First-principles data

| Crystal | Symmetry | Method | Remark | Net moment [μB/formula unit] |
|---|---|---|---|---|
| SrIr4PbGe2Si2 | P4/mmm | r2SCAN | - | 0.00 |
| Li3RuCl8 | C222 | r2SCAN | - | 0.00 |
| orthorhombic La3IrGe2 | #62 | PBEsol | - | 0.00 |
| B1 strontium oxide | - | SCAN | - | 0.00 |
| trigonal LiRuF6 | #149 | GAM | another spin order may be lower | 3.00 |
| MnAg9O2 | P-3m1 | r2SCAN | - | 0.00 |
| triclinic cadmium pyroborate | #2 | r2SCAN | - | 0.00 |
| tetragonal W2TcAlSi5 | #129 | r2SCAN | - | 0.00 |
| Y2CoPd3 | R-3m | LDA | another spin order may be lower | 0.89 |
| orthorhombic strontium manganite | #62 | r2SCAN+U | - | 0.00 |
| trigonal CsNp(AsO4)2 | #147 | r2SCAN | - | 2.00 |
| rhombohedral Ba3Au2 | #148 | PBEsol | - | 0.00 |
| monoclinic ZrNbMn4 | #12 | r2SCAN | - | 0.00 |
| ScNbB4 | P6/mmm | r2SCAN | - | 0.00 |
| triclinic Bi3Nb12ReO36 | #1 | r2SCAN | the magnetic order is undecided | 2.00 |
| CePd2Si2 | I4/mmm | PBEsol | - | 0.29 |
| Ba3Ge2Se2 | P2/c | r2SCAN | - | 0.00 |
| ScPd2Au7 | Cmmm | r2SCAN | - | 0.00 |
| rhombohedral Y3FeO6 | #146 | r2SCAN | - | 0.00 |
| rhombohedral MgY4ScFe2 | #166 | optB88-vdW | another spin order may be lower | 2.47 |
| tetragonal Fe2AuCo2NiGa2 | #115 | vdW-DF-cx | another spin order may be lower | 7.72 |
| Hf2S3 | C2/m | r2SCAN | - | 0.00 |
| cubic lead sulfide | #221 | r2SCAN+rVV10 | - | 0.00 |
| Ru4Co3Ni | P4/mmm | PBE | another spin order may be lower | 5.55 |